rock salt AmAs | DFT-PBEsol | near-Fermi-level density of states (DOS, window half-width ≈ 0.4 eV): 2.264 states/eV per atom | spin polarization ratio near the Fermi energy: 93.32 % | G_VRH: 44.06 GPa | Hill Young's modulus EH: 110.3 GPa | C11: 197.8 GPa | C12: 12.19 GPa
ordered Ta₂.₅Nb₂.₅Ru [No. 10], superlattice with 1/1 periodicity | DFT-r2SCAN | near-Fermi-level density of states (DOS, window half-width ≈ 0.4 eV): 0.715 states/eV per atom
Hf2Ti2Hg2AlGa [Pmm2] | r²SCAN+SOC | near-Fermi-level density of states (DOS, window half-width ≈ 0.4 eV): 0.791 states/eV per atom
PtSi₂ [No. 58] | DFT-r2SCAN (remark: doubtful: the k-mesh, or the interpolation on it, may be too coarse) | near-Fermi-level density of states (DOS, window half-width ≈ 0.4 eV): 0.302 states/eV per atom
PtSTe [No. 12], neutral antisite S on the Te sublattice (S(Te)), 36-atom supercell | DFT-HSE06 | near-Fermi-level density of states (DOS, window half-width ≈ 0.4 eV): 0.154 states/eV per atom
Ni2Pd2Si [Cmmm], 1 + 1 superlattice | DFT-r2SCAN | near-Fermi-level density of states (DOS, window half-width ≈ 0.4 eV): 0.706 states/eV per atom
half-Heusler MgPtSb [F-43m] | DFT (LDA) | near-Fermi-level density of states (DOS, window half-width ≈ 0.4 eV): 0.427 states/eV per atom
Fe₇HfZr [No. 12], superlattice with 2/2 periodicity | DFT-PBEsol | near-Fermi-level density of states (DOS, window half-width ≈ 0.4 eV): 1.053 states/eV per atom | spin polarization ratio near the Fermi energy: -20.37 % | largest atomic spin magnetic moment: 2.127 μ_B
As₃InTi₄ [No. 194], biaxial ε∥ = +3%, (112̄0) plane | DFT-PBEsol | near-Fermi-level density of states (DOS, window half-width ≈ 0.4 eV): 0.643 states/eV per atom | strain energy: 16.23 meV/atom | mean in-plane stress σ∥ (positive = tensile): 4.885 GPa
PbTe [Pnma], on the lattice of TiTe | DFT (LDA) | near-Fermi-level density of states (DOS, window half-width ≈ 0.4 eV): 0.367 states/eV per atom | highest zone-center phonon frequency of the computed cell: 226.2 cm⁻¹
MgRuZn [No. 38] | DFT-r2SCAN | near-Fermi-level density of states (DOS, window half-width ≈ 0.4 eV): 0.687 states/eV per atom
BHf₃Ni₂Rh₃ [No. 189], neutral antisite Rh on the Hf sublattice (Rh(Hf)), 27-atom supercell | r²SCAN+rVV10 | near-Fermi-level density of states (DOS, window half-width ≈ 0.4 eV): 0.422 states/eV per atom
Al₉NiRu₂Ti₄ [No. 99] | vdW-DF-C09 | near-Fermi-level density of states (DOS, window half-width ≈ 0.4 eV): 0.695 states/eV per atom
AuH₃Ti₃ [No. 223], neutral Au vacancy (V(Au)), 28-atom supercell | DFT-HSE06 | near-Fermi-level density of states (DOS, window half-width ≈ 0.4 eV): 0.465 states/eV per atom
Hf₄N₄Zr [No. 87] | DFT-r2SCAN | near-Fermi-level density of states (DOS, window half-width ≈ 0.4 eV): 0.368 states/eV per atom
Ag3Mn3VS8 [R-3m], +0.75% biaxial strain in the (0001) plane | DFT-PBEsol | near-Fermi-level density of states (DOS, window half-width ≈ 0.4 eV): 0.563 states/eV per atom | spin polarization ratio near the Fermi energy: 17.12 % | largest atomic spin magnetic moment: 3.216 μ_B | strain energy: 0.313 meV/atom | mean in-plane stress σ∥ (positive = tensile): 0.421 GPa